Simulation summary

r²SCAN run on diamond(110)/NiB interface finished: interfacial energy per unit area (γ_int) = 3.72 J/m²
r²SCAN+rVV10 with HSE06 band edges run on AgBiP2Se6 (space group R-3), interstitial H, in the growth that favours it most finished: defect formation energy of the +1 charge state for EF at the valence band edge = 0.44 eV, defect formation energy of the -1 charge state for EF at the valence band edge = 2.22 eV
r²SCAN run on BaPt2In2 (space group P4/nmm) finished: reflectance at 450 nm = 44 %, reflectance at 550 nm = 59 %, reflectance at 633 nm = 65 %, reflectance at 650 nm = 65 %
r²SCAN run on Rh2Ga5 (space group C2/c) finished: plasma energy = 3.08 eV, root-mean-square Fermi velocity = 5.03 ×10⁵ m/s, electrical resistivity times electron MFP = 30.3 ×10⁻¹⁶ Ω m², lowest plasma frequency ωp = 2.46 eV, maximum plasma energy ħω_p = 3.98 eV, ρλ along the most favorable axis = 21.3 ×10⁻¹⁶ Ω m²
r²SCAN+U run on NiFeO3 (space group R3) (remark: without LO-TO splitting) finished: highest optical phonon frequency at Γ = 615 1/cm
r²SCAN run on NaAgCdGeO4 (space group I-4) finished: minimum optical phonon frequency ω_min at the Γ point (imaginary modes negative) = 46.43 1/cm
r²SCAN+rVV10, against HSE06's band edges run on AgGaTeSe (space group I212121), copper in an interstitial position finished: donor energy level below the bottom of the conduction band = 0.02 eV, acceptor charge transition level referenced to the VBM = 1.30 eV, deepest defect level measured from the nearest band edge = 0.02 eV
r²SCAN+rVV10 with HSE06 band edges run on I-42d CuGaSe2(110) on F-43m GaP(110) finished: valence band offset Ev(film) − Ev(substrate) = 0.16 eV
r²SCAN run on Sc6BiSb3As2 (space group C2/m) finished: occupation n_3d per Sc atom = 1.8, centroid of the occupied Sc 3d PDOS (EF = 0) = -2.28 eV, occupation n_6s per Bi atom = 1.7, centroid of the occupied Bi 6s PDOS (EF = 0) = -11.08 eV, occupation n_6p per Bi atom = 3.9, centroid of the occupied Bi 6p PDOS (EF = 0) = -2.44 eV
r²SCAN run on Hf3Al3C5 (space group P63/mmc) finished: occupation n_5d per Hf atom = 2.8, occupation n_3p per Al atom = 1.5, occupation n_2p per C atom = 3.6, centroid of the occupied C 2p PDOS (EF = 0) = -3.88 eV
r²SCAN run on Ce2AuP2O (space group P-1) finished: E_f = -1.90 eV atom⁻¹
r²SCAN + SOC run on GeSeS (space group P21/c), holes finished: thermopower at 900 K for a doping level of 1e+18 cm⁻³ = 789 μV/K, thermopower at 900 K for a doping level of 1e+19 cm⁻³ = 591 μV/K, thermopower at 900 K for a doping level of 1e+20 cm⁻³ = 393 μV/K, thermopower at 900 K for a doping level of 1e+21 cm⁻³ = 200 μV/K
r²SCAN run on La2PdGa7 (space group P-4m2) finished: absorptive part of the interband relative permittivity at 0.5 eV = 74, absorptive part of the interband relative permittivity at 0.75 eV = 55, absorptive part of the interband relative permittivity at 1 eV = 46, absorptive part of the interband relative permittivity at 1.25 eV = 39, absorptive part of the interband relative permittivity at 1.5 eV = 33, absorptive part of the interband relative permittivity at 2 eV = 30
r²SCAN run on TaNb4Ga3 (space group I4/mcm) finished: absorptive part of the interband relative permittivity at 0.5 eV = 79, absorptive part of the interband relative permittivity at 0.75 eV = 40, absorptive part of the interband relative permittivity at 1 eV = 32, absorptive part of the interband relative permittivity at 1.25 eV = 30, absorptive part of the interband relative permittivity at 1.5 eV = 30, absorptive part of the interband relative permittivity at 2 eV = 23
r²SCAN run on Zr6RuIn (space group R-3) finished: electric field gradient (EFG) Vzz at zirconium nuclei = 7.20 ×10²¹ V/m², η of the EFG at Zr = 0.85, Zr NQCC (absolute value) = 30.7 MHz, highest ν_NQR(Zr) = 8.31 MHz, electric field gradient (EFG) Vzz at ruthenium nuclei = -0.72 ×10²¹ V/m², η of the EFG at Ru = 0.00
r²SCAN run on Cu2SnTe3 (space group Imm2), at 6 gigapascals finished: minimum optical phonon frequency ω_min at the Γ point (imaginary modes negative) = 39.30 1/cm
r²SCAN shifted to the HSE06 gap + SOC run on Tl3Mg2Br7 (space group Cmmm) finished: direct absorption onset at α = 1 μm⁻¹ = 3.93 eV, theoretical E_onset − Eg = 0.35 eV, direct absorption onset at α = 10 μm⁻¹ = 4.30 eV, direct-transition absorption coefficient α(589 nm) = 0.00 per μm, maximum theoretical PV efficiency for a 0.5-micrometer-thick absorber (direct absorption only) = 0.1 %
r²SCAN with HSE06 band edges run on Hf2ZrPt4Sb4 (space group I-42m), carbon replacing antimony, crystallographic site 4e, x/a = 0, y/b = 0, z/c = 0.27 finished: number of unpaired electrons per defect of charge +1 = 0.00, number of unpaired electrons per defect of charge 0 = 1, number of unpaired electrons per defect of charge -1 = 0.00
r²SCAN run on Rb3Ag2CaF9 (space group P-3m1) finished: E above hull = 27 meV/atom, E_coh per atom = 3.79 eV atom⁻¹, density = 4.46 g cm⁻³
r²SCAN+rVV10 run on SrPd2(100) [Fd-3m]/AgIn5Se8(001) [P-42m] finished: smallest cross-interface atomic separation = 2.48 angstrom, interface dipole barrier = -2.43 eV
r²SCAN+U+rVV10 run on Ag2MnBr5 (space group Cm) finished: net spin moment = 0.00 Bohr magnetons per atom
r²SCAN+rVV10 run on C9H11Cd2NO13 (space group P-1) finished: occupation n_2p per N atom = 3.4, band center ε_2p − E_VBM of occupied N states = -3.82 eV, occupation n_1s per H atom = 0.4, band center ε_1s − E_VBM of occupied H states = -6.84 eV, occupation n_4d per Cd atom = 10, band center ε_4d − E_VBM of occupied Cd states = -5.92 eV
r²SCAN run on Ba3Pd8In (space group R3m) finished: avg. Bader vol. (Ba) = 22.6 Å³, avg. Bader vol. (Pd) = 19.8 Å³, avg. Bader vol. (In) = 21.4 Å³
r²SCAN run on ordered K0.5Na0.5WO3 (space group P4/mmm) finished: net spin moment = 0.00 Bohr magnetons per atom